Simulation summary

| formula | space group | lab value | theory | result |
|---|---|---|---|---|
| InTiNbN4 | Ima2 | - | r²SCAN | formation energy from the elements -0.97 eV/atom |
| InSeCl | P21/m | InSeCl (CdCl2 type, R-3m): density = 4.52 g/cm³ (experimental density, not X-ray) | r2SCAN+rVV10 | mass density 4.72 g cm⁻³; cohesive energy 3.23 eV/atom |